DFT results

Ti2PtAu (space group P4/mmm); r2SCAN; magnetic moment: 0.00 μB per formula unit
Li2LaAu (space group Pmmn); r2SCAN; magnetic moment per formula unit: 0.00 μB
ZrRhGe (space group Pnma); r2SCAN; total magnetic moment: 0.00 μB per formula unit
Fe2Co2PtNi (space group Amm2); PBEsol (remark: another spin order may be lower); magnetic moment: 9.45 μB/formula unit
Cd2Re2O7 (space group Fd-3m); RPBE (remark: in its own antiferromagnetic order); net magnetic moment: 0.00 μB per formula unit
RbScV2O7 (space group P2/c); PBE+U; magnetic moment per formula unit: 0.00 μB
GeSe (space group Pmc21); optB86b-vdW; magnetic moment: 0.00 μB/formula unit
cobalt phosphosulphide (CoPS) (space group P21/c); r2SCAN; magnetic moment: 0.00 μB per formula unit
PaB12 (space group Fm-3m); r2SCAN; total magnetic moment: 0.00 μB/formula unit
Y2ZnGe (space group Cmcm); r2SCAN; magnetic moment: 0.00 μB/formula unit
Cs2NpSe4 (space group I4/mmm); r2SCAN+rVV10; total spin moment: 1.00 μB/formula unit
Lu3Ir3H (space group Pmmm); r2SCAN+rVV10; total spin moment: 0.00 μB per formula unit
PtTi5O12 (space group Pnc2); r2SCAN+U; magnetic moment: 0.00 μB/formula unit
MnCo2In (space group Fm-3m); WC (remark: other calculations of this phase find no net moment); net magnetic moment per formula unit: 4.52 μB
Ba3SiS (space group Pm-3m); r2SCAN+rVV10; net moment: 0.00 μB per formula unit
CeNi2Sn2 (space group P4/nmm); r2SCAN; total magnetic moment: 0.00 μB per formula unit